{"formula": "O2Pb2Se2Zr", "sg": "#139", "xc": "r²SCAN", "unit cell volume [Å³]": 287.2, "number of formula units Z": 2}
{"formula": "Mg4Se3O", "sg": "Pm-3m", "xc": "PBEsol+D3", "unit cell volume [Å³]": 144.0, "number of atoms in the cell": 8}
{"formula": "BaZnAsH", "sg": "P3m1", "xc": "r²SCAN", "unit cell volume (Z = 1) [Å³]": 82.52}
{"formula": "IrSnZn", "sg": "#129", "xc": "r²SCAN", "unit cell volume [Å³]": 107.6, "number of atoms in the cell": 6}